## Ti₄NbC₃N₂ (R-3m)
r²SCAN results
C11: 558 GPa
C12: 148 GPa
C13: 151 GPa
C33: 550 GPa
C44: 213 GPa
C14: 7.7 GPa